First-principles data

Crystal  Space group  Functional  Remark  Result
Rb2PdSnBr6  No. 225  r2SCAN+rVV10  -  total magnetic moment per formula unit 0.00 μB
K2Ag3Au7  No. 44  DFT-r2SCAN  -  net moment per formula unit 0.00 μB
Ba3B2N4  P212121  DFT-HSE06  -  magnetic moment 0.00 μB/formula unit
Nb3V3Sb2  No. 25  DFT-r2SCAN  -  net moment 0.00 μB/formula unit
schafarzikite-type CoSb2O4  -  DFT (LDA)  other calculations of this phase find no net moment  total magnetic moment per formula unit 3.00 Bohr magnetons
Fe5Co4Ni  P4/mmm  DFT (LDA)  another spin order may be lower  net moment 20.49 μB/formula unit
LuFeNiB2C  No. 119  DFT (LDA)  -  magnetic moment per formula unit 0.44 μB
LiBaMgInTe3  R3m  r2SCAN+rVV10  -  total spin moment per formula unit 0.00 μB